crystal  space group  system  theory  result  lab value
Mg14ZrMn intermetallic  Amm2, no. 38  -  DFT-r2SCAN  Vzz(Zr) 3.85 ×10²¹ V/m²; Zr-site field-gradient asymmetry parameter 0.80; abs(CQ) for Zr 16.4 MHz; highest NQR transition frequency for Zr 4.48 MHz; Vzz(Mn) -4.98 ×10²¹ V/m²; Mn-site field-gradient asymmetry parameter 0.21  -
P3SSe4Y8  R-3m, no. 166  -  DFT-r2SCAN  reflectivity (450 nm) 19 %; reflectivity (550 nm) 9 %; reflectivity (633 nm) 35 %; reflectivity (650 nm) 42 %  -
tantalum silicide TaSi2  Pnma, no. 62  with the lattice vectors of MoSi2  DFT-r2SCAN  reflectivity R(λ = 589 nm) 37.77 %; index of refraction at 589 nm 3.263; optical constant k at λ = 589 nm 1.674; index of refraction at 193 nm 2.668; optical constant k at λ = 193 nm 3.354  unstrained TaSi2 (P6222): refractive index 3.607
MnPd3O8  R-3m  -  DFT-r2SCAN  average vibrational frequency of the manganese atoms 325 cm⁻¹; average vibrational frequency of the palladium atoms 266 cm⁻¹; average vibrational frequency of the oxygen atoms 494 cm⁻¹  -
CdTcO4I  C2/m  -  DFT-r2SCAN  distance between the nearest technetium and oxygen atoms 1.71 Å; distance between the nearest cadmium and oxygen atoms 2.34 Å; distance between the nearest cadmium and iodine atoms 2.83 Å  -
C9H13ClN2O5  P-1, no. 2  -  r2SCAN+rVV10  2p orbital population per N atom (occupied states) 3.6; occupied N 2p band centre relative to the VBM -5.77 eV; 3p orbital population per Cl atom (occupied states) 1.4; occupied Cl 3p band centre relative to the VBM -7.33 eV  -
CaSe2O5  Pbca  interstitial O  r2SCAN with HSE06 band edges  (+1/0) level relative to the valence band maximum 0.99 eV; (+1/0) level's depth below the conduction band minimum 3.92 eV; (-1/-2) level relative to the valence band maximum 2.48 eV; (-1/-2) level's depth below the conduction band minimum 2.42 eV  -
barium strontium silver sulfide BaSrAg4S4  C2/m, no. 12  -  PET-OMAD-S (machine-learned potential)  vt (polycrystal) 1.855 km s⁻¹; Debye temperature derived from elastic moduli 221.1 K  -
Cd2Ge2As3P  C2  -  r2SCAN and r2SCAN+rVV10  static dielectric constant κ 15.6  -
SnS2(0001) deposited on Zn2V2O7(021)  -  -  r2SCAN+rVV10  separation work 0.21 J m-2; shortest nearest-neighbour distance across the interface 2.79 Å; interfacial dipole energy -0.17 eV  -
Ba2N2Se  C2/c, no. 15  -  r2SCAN+rVV10  elastic constant C44 20.8 GPa; elastic constant C55 29.6 GPa; elastic constant C66 46.7 GPa; elastic constant C15 -4.3 GPa; elastic constant C25 -10.9 GPa; elastic constant C35 13.7 GPa  -
RhCu8  I4/mmm  Pt substituting for Cu (next to 10 Cu and 2 Rh), 1 in 24  DFT-PBEsol  mean density of states in a window of roughly ±0.4 eV centred on EF 0.523 states/eV per atom  -